Computed values

Within r2SCAN+rVV10, a random alloy of Ba1.875Sr1.125GeO [Pnma] is found to have a mixing energy of 18.2 meV/atom, an interaction parameter of 0.130 eV per shared site, a density of 5.16 g/cm³ and a volume above Vegard's law of 0.4 %.
Within r²SCAN, a random alloy of RuSi0.733Hf0.267 [Pm-3m] is found to have a mixing energy of 5.6 meV/atom, an interaction parameter of 0.057 eV per shared site, a density of 10.38 g/cm³ and a volume above Vegard's law of 0.5 %.